First-principles data

According to r2SCAN, La3SbN2 (Pmmn) has a magnetic moment of 0.00 μB/formula unit.